DFT results

| Compound | Space group | Theory | Result |
|---|---|---|---|
| Mo3WRu10Cu2 | Imm2, orthorhombic | DFT-r2SCAN | unit cell volume 440.5 Å³; number of formula units Z 2; volume per atom 13.76 Å³ |
| AlGa3O4 | C2, monoclinic | DFT (LDA) | unit cell volume 209.0 Å³; number of formula units Z 2 |
| Mg2Sn3O8 | C2/m, monoclinic | DFT-PBEsol | cell volume V 325.2 Å³; number of atoms in the cell 26 |
| Na2Y2HfSe6 | C2/m, monoclinic | r2SCAN+rVV10 | unit cell volume 574.9 Å³; number of atoms in the cell 22 |